First-principles data

Compound & Space group & System & Method & Remark & Result \\
\hline
SrAg10Zn2 & Fmmm & - & r2SCAN & - & width of the hyperbolic frequency range 0.00 eV; average imaginary part of the interband relative permittivity (800–2500 nm) 48 \\
Cs1 F6 Pd1 Sr1 & Imma & - & r2SCAN & - & electron effective mass me* along the b direction 2.7 m_0; electron effective mass along [001] 4.1 m_0; electron effective mass me* along the a direction 6.8 m_0 \\
CsPuGeS4 & P-1 & - & HSE06 & - & theoretical Eg 2.90 eV \\
ordered Hf₃In₀.₅Ga₀.₅ & P4/mmm & - & r2SCAN & - & interband contribution to ε2 at 3 eV 14; interband contribution to ε2 at 5 eV 8.6 \\
ordered GeTe₀.₅Se₀.₅ & Pm & - & HSE06 with spin–orbit coupling & - & average electron effective mass 0.20 m_0 \\
CaSc2TiO6 & R3 & Al on Ti's site & r2SCAN with HSE06 band edges & further charges may be stable & (-1/0) thermodynamic transition level above the valence band edge 1.16 eV; (-1/0) thermodynamic transition level below the conduction band edge 4.04 eV \\
LiY3MgAs4 & R3m & temperature: 300 & r2SCAN+rVV10 & - & c-axis phonon thermal conductivity κph at T = 300 K (Boltzmann transport equation, r²SCAN meta-GGA) 8.87 W/m·K \\
Li1 Ni1 Sc1 Si1 & F4̄3m & (001) biaxial strain, ε∥ = +2.4%, ε⊥ = 0 & Hartree-Fock & - & ΔE vs. the undeformed cell 10.31 meV atom⁻¹; average in-plane normal stress (+ tensile, − compressive) 4.555 GPa \\
Co3 Ru1 & P6̄m2 & T/K = 600 & r2SCAN & metallic, and in good metals electrons carry most of the heat; by PBEsol, their part is 46 W/(m K) at 300 K; the lattice part leaves out scattering by electrons, so may be too high & lattice thermal conductivity 3.9 W/m·K; κ_lat without phonon-isotope scattering 3.9 W/m·K; polycrystalline lattice thermal conductivity (100 nm grain size) 3.5 W/m·K; lattice contribution to the thermal diffusivity 1.1 mm²/s; constant-volume heat capacity 3.52 MJ/(m³ K); anharmonic phonon line width in % of frequency (heat-capacity-weighted average) 3.4 \\
Cl2 Hg1 S2 Sb2 & C2/m & - & PET-OMat-S (machine-learned potential) & doubtful: it relaxed to a cell whose proportions differ from the given one's by over 8%; without LO-TO splitting & highest phonon wavenumber at q = 0 (without LO–TO splitting) 308 cm-1 \\
rhombohedral Bi₂Se₃ & - & - & r2SCAN+rVV10 and r2SCAN & - & mean LO phonon frequency ωLO 19 meV \\
Al3 La2 & Cmce & - & r2SCAN & - & bulk elastic modulus 58 GPa \\